{"compound": "Ti4Rh3", "space_group": "R-3", "method": "G0W0@r²SCAN", "lifetime of electrons at 2 eV by G0W0 [fs]": 2.35, "inelastic mean free path of electrons at 2 eV by G0W0 [nm]": 0.6, "inelastic mean free path of electrons at 5 eV by G0W0 [nm]": 0.6, "lifetime of holes at 2 eV by G0W0 [fs]": 6.4, "inelastic mean free path of holes at 2 eV by G0W0 [nm]": 2.1}